Zr2RuGe2 in C2/m | r²SCAN | volume of the conventional unit cell (20 atoms) 356.8 Å³
Mn2RhB2 in Cmmm | HSE12s (remark: doubtful) | volume of the unit cell (Z = 2) 111.5 Å³
Be8Ag16Si8Te31S in #1 | HSEsol | volume of the unit cell 1715 Å³ | number of formula units Z 1 | volume per atom 26.80 Å³
tolovkite (IrSbS) | PBEsol | unit cell volume (12 atoms) 218.6 Å³